Simulation summary

1. SnGeSi₄ (Cm): EV93 computed minimum vertical band gap 0.986 eV
2. diamond-cubic Ge (Fd-3m), interstitial Zn, in the growth that favours it most: r2SCAN with HSE06 band edges defect formation energy ΔHD,q (q = +1, EF = EV) 2.46 eV, defect formation energy ΔHD,q (q = 0, EF = EV) 2.69 eV, defect formation energy ΔHD,q (q = -1, EF = EV) 4.11 eV
3. Y₄PdAl intermetallic (C2/c): r2SCAN principal EFG component Vzz at the Pd site 12.5 ×10²¹ V/m², EFG asymmetry parameter η at the Pd site 0.54, abs(CQ) for Pd 200 MHz, highest pure quadrupole resonance frequency of palladium 57.2 MHz, principal EFG component Vzz at the Al site 2.53 ×10²¹ V/m², EFG asymmetry parameter η at the Al site 0.29
4. SrSnV2O8 (C2/c): r2SCAN 46 component of the elastic stiffness tensor in Voigt notation 11.2 GPa
5. UPu₂N₄ (uranium plutonium nitride) (Pbam): r2SCAN dNN(U–N) 2.12 Å, dNN(Pu–N) 2.30 Å
6. RaH₄S₃ (Pmc2₁): r2SCAN+rVV10 principal EFG component Vzz at the Ra site 15.4 ×10²¹ V/m², EFG asymmetry parameter η at the Ra site 0.81
7. TiNb₁₄Cr intermetallic (Cmmm): r2SCAN volume per atom 17.7 A^3/atom
8. YRhGa₃ intermetallic (Pm3̄m): r2SCAN bare plasma frequency ωpl 3.24 eV, vF,rms 4.00 ×10⁵ m/s, λ × ρ0 21.0 ×10⁻¹⁶ Ω m²
9. Bi₃InTe₆ (bismuth indium telluride) (Cm): r2SCAN+rVV10 crystal density 7.34 g/cm³, decomposition energy (negative if stable) 14 meV/atom, atomisation energy per atom 2.82 eV/atom
10. HfTa₂C (hafnium tantalum carbide) (Cmmm): SG4 volume per atom 15.7 A^3/atom
11. R3̄m PtCoO₂ (0001) on top of P6̄2m Pt₂Ge (101̄0), coincidence cell 2: r2SCAN+rVV10 work of separation 4.68 J/m^2, shortest interatomic distance across the interface 2.41 Å, contact potential difference V_CPD 0.158 eV
12. Cu₂MgSnSe₄ (copper magnesium tin selenide) (I4̄): GW (G0W0@HSE06) Z(VBM) 0.74, renormalisation factor Z at the conduction-band minimum 0.78
13. P61 In2Se3(10-10) on P3121 GeO2(10-11): r2SCAN+rVV10 shortest interatomic distance across the interface 2.01 Å
14. LuRuIrGa2 (I-4m2), on the lattice of LaRuIrGa2: HSE06 computed energy gap 0.00 eV
15. RbMgP (rubidium magnesium phosphide) (P4/nmm): r2SCAN+rVV10 square root of the per-axis mean-square displacement (MSD) of Rb at 0 K 0.052 Å, square root of the per-axis mean-square displacement (MSD) of Mg at 0 K 0.057 Å, square root of the per-axis mean-square displacement (MSD) of P at 0 K 0.053 Å
16. V₆Mn₄CoPd intermetallic (I4/mmm): PBEsol+DMFT largest long-lived d-shell local moment in the paramagnetic state 0.660 μ_B, maximum instantaneous local moment of a d shell 1.908 μ_B, effective mass enhancement 1.615